formula  space group  system  functional  remark  result
NaZnP  P63/mmc  substitutional Al on the Zn site, 1/8 substitution  PBEsol  doubtful  total spin magnetic moment of the cell 0.408 μB; largest local magnetic moment (spin contribution) 0.046 μB
YGaAl2N4  Pm  neutral N vacancy (next to 1 Al, 2 Ga and 1 Y), calculated in a cell of 32 atoms  PBEsol  -  total spin magnetic moment of the cell 0.926 μB; largest local magnetic moment (spin contribution) 0.053 μB
GaAlTe2  P-6m2  Zn substituting for Ga, 1 in 8  r²SCAN+D3(BJ)  doubtful: the moment doesn't fit the electron count, so bands are partly filled on this k-mesh  total spin magnetic moment of the cell 0.556 μB; largest local magnetic moment (spin contribution) 0.028 μB
Mg2RuFeO6  R3  neutral Ru on the Fe site, calculated in a cell of 40 atoms  r2SCAN  doubtful: the cells may be in different spin or electronic states, so their differences needn't come from the stated change  total spin magnetic moment of the cell 22 μB
manganese pyroantimonate  Fd-3m  substitutional S on the O site (4-fold site), 1/28 substitution  rMS-RPBEl  not the ground state  total spin magnetic moment of the cell 39.97 μB; largest local magnetic moment (spin contribution) 4.614 μB
trirutile nickel tantalate  -  substitutional Mg on the Ta site, 1/8 substitution  r2SCAN  -  total spin magnetic moment of the cell 5 μB; largest local magnetic moment (spin contribution) 1.425 μB
CuSO4  P-42c  Cl substituting for O, 1 in 16  HSE06  -  total spin magnetic moment of the cell 1 μB; largest local magnetic moment (spin contribution) 0.802 μB
Ba2UMnO6  Fm-3m  neutral Mn vacancy, calculated in a cell of 40 atoms  PBEsol+U+SOC  doubtful: the moment doesn't fit the electron count, so bands are partly filled on this k-mesh  total spin magnetic moment of the cell 12.8 μB; largest local magnetic moment (spin contribution) 3.987 μB; maximum absolute local orbital moment 1.239 μB
delafossite CuAlO2  R-3m  Re substituting for Cu, 1 in 16  r2SCAN  -  total spin magnetic moment of the cell 4 μB
Cd3Hg3S4Se2  P3m1  substitutional As on the Se site (next to 4 Cd), 1/6 substitution  M06-SX  doubtful  total spin magnetic moment of the cell 0.000 μB; largest local magnetic moment (spin contribution) 0.001 μB
γ-tellurium dioxide  P212121  substitutional vanadium on the Te site, 1/8 substitution  MVS  -  total spin magnetic moment of the cell 0.999 μB; largest local magnetic moment (spin contribution) 0.953 μB
ordered Ga0.75Al0.25N  I-42m  neutral Al vacancy, calculated in a cell of 32 atoms  PBEsol  doubtful  total spin magnetic moment of the cell 0.497 μB; largest local magnetic moment (spin contribution) 0.094 μB
zirconium vanadate  Pa-3  substitutional Ru on the vanadium site, 1/8 substitution  DD-PBE0  -  total spin magnetic moment of the cell 1 μB; largest local magnetic moment (spin contribution) 0.592 μB
NaCoNi2O6  C2/m  Cl substituting for O (site 1 of 2), 1 in 30  PBEsol  -  total spin magnetic moment of the cell 1 μB; largest local magnetic moment (spin contribution) 0.601 μB
Pd2In3  P-3m1  substitutional Mn on the Pd site, 1/12 substitution  optB88-vdW  -  total spin magnetic moment of the cell 3.416 μB; largest local magnetic moment (spin contribution) 3.378 μB
B8 magnesium telluride  -  substitutional Fe on the Mg site, 1/36 substitution  ωB97X  -  total spin magnetic moment of the cell 4 μB; largest local magnetic moment (spin contribution) 3.528 μB